DFT results

crystal & space group & method & V/N [Å3/atom] \\
\hline
WRu2Pt & Fm-3m & r2SCAN+SOC & 14.7 \\